Simulation summary

Zr3CrSe8 (R-3m) by r2SCAN+rVV10 -> unit cell volume (hexagonal axes) 898.2 Å³, number of atoms in the cell 36
ordered Zr0.25Ti0.75O2 (C222) by PET-OMat-S+D3(BJ) (machine-learned potential) -> unit cell volume (24 atoms) 293.3 Å³, volume per atom 12.22 Å³
barium manganese trioxide (P-3m1) by GGA-PBEsol (remark: not the ground state) -> unit cell volume 305.6 Å³, number of atoms in the cell 25, volume per atom 12.23 Å³
SnHfS4 (P2/m) by rVV10 -> unit cell volume (Z = 1) 140.1 Å³
ZnPd2Ni5 (I4/mmm) by r²SCAN -> unit cell volume 191.7 Å³, number of atoms in the cell 16
sodium zinc orthophosphate (P2_1/c) by r²SCAN -> unit cell volume 381.6 Å³, number of formula units Z 4, volume per atom 13.63 Å³
Nb9S8 (P1) by PET-OMat-S (machine-learned potential) -> unit cell volume (Z = 1) 314.6 Å³, volume per atom 18.51 Å³
BeSiAs2 (P-4m2) by r2SCAN+rVV10 -> unit cell volume (Z = 1) 75.00 Å³